{"formula": "FePd3", "sg": "I4/mmm, #139", "xc": "PBEsol", "total spin moment [μB per formula unit]": 4.00}
{"formula": "NaCl-type lanthanum monotelluride", "xc": "r2SCAN+rVV10", "total spin moment [μB/formula unit]": 0.00}
{"formula": "anatase TiO2", "sg": "I41/amd", "xc": "r2SCAN", "magnetic moment per formula unit [μB]": 0.00}
{"formula": "La12Fe6Ge", "sg": "Im-3, #204", "xc": "r2SCAN", "M_tot per f.u. [μ_B]": 0.00}
{"formula": "WC-type vanadium nitride", "xc": "r2SCAN", "M_tot [μB per formula unit]": 0.00}
{"formula": "β-manganese dioxide", "sg": "P4_2/mnm, #136", "xc": "r2SCAN", "total spin moment per formula unit [μB]": 0.00}
{"formula": "Be2VN3", "sg": "P-3m1, #164", "xc": "r2SCAN+rVV10", "net moment [μB/formula unit]": 0.00}
{"formula": "Eu2Ir3Ga9", "sg": "Cmcm, #63", "xc": "r2SCAN", "net magnetic moment [μB per formula unit]": 0.00}
{"formula": "Am2TiO4", "sg": "I4/mmm, #139", "xc": "r2SCAN+U", "total spin moment per formula unit [μB]": 14.0}
{"formula": "rock-salt lead polonide", "xc": "HSE06+D3", "magnetic moment [μB per formula unit]": 0.00}
{"formula": "Ca7Fe2O10", "sg": "I4/mmm, #139", "xc": "r2SCAN+U", "magnetic moment [μB/formula unit]": 0.00}
{"formula": "UPt6Al", "sg": "Cmmm", "xc": "r2SCAN", "M_tot per f.u. [μ_B]": 1.41}
{"formula": "BiMg2VO6", "sg": "Cmcm", "xc": "r2SCAN", "net moment [μB/formula unit]": 0.00}
{"formula": "Mg24OsMo7N32", "sg": "Cm, #8", "xc": "r2SCANh", "remark": "the magnetic order is undecided", "net magnetic moment [μB per formula unit]": 2.00}
{"formula": "A15 Nb3Te", "xc": "r2SCAN", "total spin moment per formula unit [μB]": 0.00}
{"formula": "Zn16CrHf7O32", "sg": "C2/m, #12", "xc": "r2SCAN", "remark": "the magnetic order is undecided", "net moment per formula unit [μB]": 2.00}
{"formula": "V3Fe2C2", "sg": "I4/mmm", "xc": "PBEsol", "remark": "the magnetic order is undecided", "total magnetic moment [μB/formula unit]": 0.00}
{"formula": "Ta4Co7RuAl4", "sg": "P-43m, #215", "xc": "PBEsol", "remark": "another spin order may be lower", "total magnetic moment [μB/formula unit]": 6.08}
{"formula": "Ba3Mn2S6", "sg": "I4/mmm", "xc": "r2SCAN", "remark": "other calculations of this phase find no net moment", "total spin moment [μB per formula unit]": 8.2}
{"formula": "In2Se3 (indium(III) selenide)", "sg": "P-3m1, #164", "xc": "r2SCAN+rVV10", "total spin moment [μB per formula unit]": 0.00}
{"formula": "HfO2 (hafnia)", "sg": "Pbcn, #60", "xc": "HSE06", "total magnetic moment [μB/formula unit]": 0.00}
{"formula": "Lu7AgGe4O20", "sg": "P-1, #2", "xc": "r2SCAN", "total spin moment [μB/formula unit]": 0.00}
{"formula": "Cs2Li2SeS", "sg": "Pmma, #51", "xc": "HSE06", "total spin moment [μB/formula unit]": 0.00}
{"formula": "TlCu3S8", "sg": "R-3, #148", "xc": "r2SCAN+rVV10", "total spin moment [μB/formula unit]": 0.00}
{"formula": "PdNi3", "sg": "Fm-3m", "xc": "PBE", "remark": "another spin order may be lower", "net moment per formula unit [μB]": 2.14}
{"formula": "CsLuS2", "sg": "R-3m", "xc": "PBE", "total magnetic moment per formula unit [μB]": 0.00}
{"formula": "Hf2Ru3Sb2", "sg": "R3m, #160", "xc": "optB86b-vdW", "net moment [μB/formula unit]": 0.00}
{"formula": "MnCu", "sg": "P4/mmm, #123", "xc": "r2SCAN", "magnetic moment [μB per formula unit]": 0.00}
{"formula": "CsNbTeO6", "sg": "Imma, #74", "xc": "r2SCAN", "total spin moment [μB/formula unit]": 0.00}
{"formula": "Na2SeI6", "sg": "R-3, #148", "xc": "r2SCAN+rVV10", "magnetic moment per formula unit [μB]": 0.00}
{"formula": "GdZnSn2", "sg": "P4/nmm, #129", "xc": "r2SCAN", "net magnetic moment [μB per formula unit]": 0.00}
{"formula": "GdNi3", "sg": "R-3m, #166", "xc": "r2SCAN", "M_tot [μB per formula unit]": 6.54}